trigonal HfZrCTe (space group No. 164); r2SCAN; bandgap calculated with spin–orbit coupling (SOC): 0.00 eV